| compound | space group | theory | remark | result |
|---|---|---|---|---|
| triclinic Po3Se2S4 | P1 | LDA | doubtful: it relaxed to a cell whose proportions differ from the given one's by over 8% | transverse speed of sound in a polycrystal 1.899 km/s; elastic Debye temperature 214.3 K |
| tetragonal Cs2Mg2BiP | P4mm | r2SCAN + SOC | - | valence spin splitting 0.00 meV; conduction spin splitting 0.00 meV |